Computed values

an independent-particle absorption spectrum (r2SCAN, shifted to HSE06's gap) run on half-Heusler TiPtSn [F-43m] finished: independent-particle electronic dielectric constant = 16.27, long-wavelength birefringence in the independent-particle approximation = 0.000, zero-frequency IPA refractive index n(0) = 4.03, polarization anisotropy of the absorption onset = 0.00 eV, calculated optical absorption edge minus bandgap = 0.87 eV
r2SCAN+rVV10 with independent particles and HSE06's gap run on alpha-P4S4 [C2/c] finished: independent-particle electronic dielectric constant = 6.12, Abbe's number = 12.4, polarization anisotropy of the absorption onset = 0.15 eV, theoretical maximum solar cell efficiency for a film 500 nm thick = 3.8 %, linear absorption coefficient at a wavelength of 589 nm = 0.00 per μm
r2SCAN+rVV10 with independent particles and HSE06's gap run on cubic perovskite cesium tin chloride finished: independent-particle electronic dielectric constant = 5.06, polarization anisotropy of the absorption onset = 0.00 eV, linear absorption coefficient at a wavelength of 589 nm = 8.43 per μm
r2SCAN+rVV10 with independent particles and HSE06's gap run on Na2Te2 (sodium ditelluride) [#55] finished: independent-particle electronic dielectric constant = 10.50, polarization anisotropy of the absorption onset = 0.16 eV, theoretical maximum solar cell efficiency for a film 30 nm thick = 6.4 %, linear absorption coefficient at a wavelength of 589 nm = 84.98 per μm
r2SCAN+rVV10 with independent particles and HSE06's gap run on NaCuS [Cmcm] finished: independent-particle electronic dielectric constant = 5.37, polarization anisotropy of the absorption onset = 1.62 eV, theoretical maximum solar cell efficiency for a film 500 nm thick = 16.8 %, linear absorption coefficient at a wavelength of 589 nm = 0.00 per μm
an independent-particle absorption spectrum (r2SCAN+D4, shifted to HSE06's gap) run on WO2Cl2 [Fmm2] finished: independent-particle electronic dielectric constant = 4.47, long-wavelength birefringence in the independent-particle approximation = 0.278, zero-frequency IPA refractive index n(0) = 2.11, calculated optical absorption edge minus bandgap = 0.03 eV